Computed values

Within HSE06 hybrid DFT, ordered LiGaSe₁.₅Te₀.₅ [C2, no. 5] (+2% biaxial (010) strain at constant perpendicular cell length) is found to have a theoretical bandgap of 2.81 eV.
LiMnGe₂O₆ [C2/c, no. 15] was studied in r2SCAN+U, where its Ge–O nearest-neighbor distance equals 1.72 Å, its Mn–O nearest-neighbor distance equals 1.87 Å and its Li–O nearest-neighbor distance equals 2.04 Å.
KLiCuI₃ [P2₁/m, no. 11] was studied in r2SCAN+rVV10, where its magnitude of e²qQ/h at the Li site equals 0.019 MHz, its highest Li NQR frequency equals 0.009 MHz, its electric field gradient V_zz at Cu equals -1.28 ×10²¹ V/m², its EFG asymmetry parameter η at the Cu site equals 0.21, its magnitude of e²qQ/h at the Cu site equals 6.78 MHz and its highest Cu NQR frequency equals 3.42 MHz.
Ga₂TeSeS [Cc, no. 9] (T = 600 K) was studied in r2SCAN+rVV10, where its cutoff frequency for 50% of the phonon heat transport in 100 nm grains equals 33 cm^-1 and its cutoff frequency for 90% of the phonon heat transport in 100 nm grains equals 97 cm^-1.
Zn substituting for Pd (next to 6 Hg and 3 La) in LaPdHg [P31m] (1 in 9) was studied in HSEsol, where its near-Fermi-level density of states (DOS, window half-width ≈ 0.4 eV) equals 0.539 states/eV per atom.
CuGaSi₂O₆ [R3, no. 146] was studied in DFT (PBEsol), where its volume equals 8.9 Å³ per atom.
Within r2SCAN meta-GGA, Ca₂MgPt₂In₃ [Cm, no. 8] is found to have an elastic constant C46 of 1.9 GPa.
Within HISS, the (010) surface plane of CdGa₄Bi₄S [R3m, no. 160] (thickness t = 6.6 Å) is found to have a theoretical minimum direct band gap of 1.087 eV.